CeHf3O8 (cerium hafnium oxide) (P-1), N at the O position, Wyck. 2i, x/a = 0.01, y/b = 0.48, z/c = 0.12 | r²SCAN with HSE06 band edges | zero-phonon line for electron capture in charge state 0 2.42 eV
Cs2LiScCl6 (cesium lithium scandium chloride) (R-3m), Cl-site vacancy, Wyckoff site 18h, x = 0.16, y = 0.84, z = 0.46 | r²SCAN+rVV10 with HSE06 band edges | no-phonon line energy for hole trapping by the defect in charge state 0 4.58 eV | d_FC (hole capture, initial charge state 0) 1.02 eV | average phonon energy ⟨ħω⟩ for hole trapping at a defect of charge 0 32 meV | lower bound on the Huang–Rhys factor S for hole capture in charge state 0 32.0 | classical barrier ΔE_b for non-radiative hole capture in the 0 charge state 3.11 eV | peak emission energy E_em for hole capture at charge 0 (if radiative) 3.56 eV
NaBa3TaO6 (sodium barium tantalum oxide) (R-3c), Ti at the Ta position | r²SCAN with HSE06 band edges | zero-phonon line for electron capture in charge state 0 3.74 eV | relaxation energy for electron capture in charge state 0 1.02 eV | average phonon energy for electron capture in charge state 0 51 meV | lower limit of the Huang-Rhys parameter for electron capture at q = 0 19.8 | classical NMP barrier (e⁻ capture, initial charge state 0) 1.82 eV | free-to-bound emission peak (radiative electron capture, initial q = 0) 2.72 eV
c-zirconium(IV) nitride, N-site vacancy | r²SCAN with HSE06 band edges (remark: further charges may be stable) | zero-phonon line for electron capture in charge state +3 0.90 eV | relaxation energy for electron capture in charge state +3 0.45 eV | average phonon energy for electron capture in charge state +3 49 meV | lower limit of the Huang-Rhys parameter for electron capture at q = +3 9.2 | classical NMP barrier (e⁻ capture, initial charge state +3) 0.11 eV | free-to-bound emission peak (radiative electron capture, initial q = +3) 0.45 eV
4H-silicon carbide, Mo at the C position, Wyckoff position 2b at (1/3, 2/3, 0.44) | HSE06 (remark: further charges may be stable) | no-phonon line energy for hole trapping by the defect in charge state 0 1.71 eV | d_FC (hole capture, initial charge state 0) 0.30 eV | average phonon energy ⟨ħω⟩ for hole trapping at a defect of charge 0 75 meV | lower bound on the Huang–Rhys factor S for hole capture in charge state 0 3.9 | classical barrier ΔE_b for non-radiative hole capture in the 0 charge state 1.67 eV | peak emission energy E_em for hole capture at charge 0 (if radiative) 1.41 eV
BiIn2GaS6 (bismuth indium gallium sulfide) (P2_1/m), vanadium at the Ga position | r²SCAN+rVV10 with HSE06 band edges | zero-phonon line for electron capture in charge state +1 1.63 eV | relaxation energy for electron capture in charge state +1 0.51 eV | average phonon energy for electron capture in charge state +1 34 meV | lower limit of the Huang-Rhys parameter for electron capture at q = +1 14.8 | classical NMP barrier (e⁻ capture, initial charge state +1) 0.62 eV | free-to-bound emission peak (radiative electron capture, initial q = +1) 1.12 eV
orthorhombic yttrium cobaltite, native Co interstitial | r²SCAN with HSE06 band edges (remark: further charges may be stable) | no-phonon line energy for hole trapping by the defect in charge state +1 2.19 eV | d_FC (hole capture, initial charge state +1) 0.39 eV | average phonon energy ⟨ħω⟩ for hole trapping at a defect of charge +1 57 meV | lower bound on the Huang–Rhys factor S for hole capture in charge state +1 6.8 | classical barrier ΔE_b for non-radiative hole capture in the +1 charge state 2.08 eV | peak emission energy E_em for hole capture at charge +1 (if radiative) 1.80 eV
Ba2Bi2O7 (Imma), interstitial O | r²SCAN with HSE06 band edges | no-phonon line energy for hole trapping by the defect in charge state 0 0.93 eV | d_FC (hole capture, initial charge state 0) 0.43 eV | classical barrier ΔE_b for non-radiative hole capture in the 0 charge state 0.15 eV | peak emission energy E_em for hole capture at charge 0 (if radiative) 0.50 eV
Te3SeO8 (P-1), Cl at the O position, Wyck. 2i, x/a = 0.32, y/b = 0.36, z/c = 0.07 | r²SCAN+rVV10 with HSE06 band edges (remark: further charges may be stable) | no-phonon line energy for hole trapping by the defect in charge state 0 2.21 eV | d_FC (hole capture, initial charge state 0) 1.36 eV | average phonon energy ⟨ħω⟩ for hole trapping at a defect of charge 0 39 meV | peak emission energy E_em for hole capture at charge 0 (if radiative) 0.85 eV | photoluminescence linewidth at 300 K for recombination of a valence-band hole with the defect in charge state 0 0.68 eV
InSbS (C2/m), Br at the S position | r²SCAN+rVV10 with HSE06 band edges (remark: further charges may be stable) | no-phonon line energy for hole trapping by the defect in charge state -1 1.04 eV | d_FC (hole capture, initial charge state -1) 0.31 eV | average phonon energy ⟨ħω⟩ for hole trapping at a defect of charge -1 17 meV | classical barrier ΔE_b for non-radiative hole capture in the -1 charge state 0.43 eV | peak emission energy E_em for hole capture at charge -1 (if radiative) 0.73 eV | photoluminescence linewidth at 300 K for recombination of a valence-band hole with the defect in charge state -1 0.30 eV
Li4SeO5 (C2/c), Fe at the Li position, 8f site, fractional coordinates 0.2, 0.34, 0.15 | r²SCAN with HSE06 band edges (remark: further charges may be stable) | zero-phonon line for electron capture in charge state +2 3.02 eV | relaxation energy for electron capture in charge state +2 0.77 eV | average phonon energy for electron capture in charge state +2 78 meV | lower limit of the Huang-Rhys parameter for electron capture at q = +2 9.8 | classical NMP barrier (e⁻ capture, initial charge state +2) 1.65 eV | free-to-bound emission peak (radiative electron capture, initial q = +2) 2.25 eV
NaPbB5O9 (P2_1/c), F at the O position, 4e Wyckoff site, (x, y, z) = (0.33, 0.65, 0.07) | r²SCAN with HSE06 band edges (remark: further charges may be stable) | no-phonon line energy for hole trapping by the defect in charge state 0 4.42 eV | d_FC (hole capture, initial charge state 0) 0.96 eV | average phonon energy ⟨ħω⟩ for hole trapping at a defect of charge 0 79 meV | classical barrier ΔE_b for non-radiative hole capture in the 0 charge state 3.09 eV | peak emission energy E_em for hole capture at charge 0 (if radiative) 3.45 eV | photoluminescence linewidth at 300 K for recombination of a valence-band hole with the defect in charge state 0 0.68 eV